## Ba6Ga2O (space group P2_1/c, monoclinic)
r²SCAN results
shear modulus: 10 GPa
Young's modulus: 26 GPa

## RbKAgF4 (space group Cmcm)
HSE results
calculated band gap: 1.07 eV

## Rb2Pm2NpS6 (space group C2/m)
r2SCAN+rVV10 results
net moment without 4f moments: 0.00 μB per formula unit

## La3Ir2Sn4 (space group C2/m)
r²SCAN results
absorption of a small sphere in water (400 to 700 nm): 15 μm²/μm³
absorption of a small sphere in water (700 to 1350 nm): 5.7 μm²/μm³

## Mg2Ga7 (space group P-31m, trigonal)
r²SCAN results
states at the Fermi level: 0.32 per eV per atom

## Ti6AuGa (space group Pm-3), (110) surface, ending in half a plane of Ti over 2 Ti and AuGa
r²SCAN results
outer atoms move out from slab middle (Ti): -0.28 Å

## TaVO5 (space group P2_1/c, monoclinic), H at an interstitial site (H_i)
r2SCAN with HSE06 band edges results
remark: further charges may be stable
zero phonon line (hole capture at charge 0): 3.19 eV
relaxation energy (hole capture at charge 0): 0.91 eV
mean phonon energy (hole capture at charge 0): 102 meV
lower bound on the Huang Rhys factor (hole capture at charge 0): 9.0
classical barrier to nonradiative capture (hole capture at charge 0): 1.42 eV
emission peak if radiative (hole capture at charge 0): 2.28 eV

## Y4GeTe4 (space group C2/m, monoclinic), Y-site Zr (Zr_Y), site 4i at 0.41 0 0.09, in the growth that favours it most
r2SCAN+rVV10 with HSE06 band edges results
formation energy with Fermi level at valence band top (charge +1): 0.55 eV
formation energy with Fermi level at valence band top (charge 0): 0.72 eV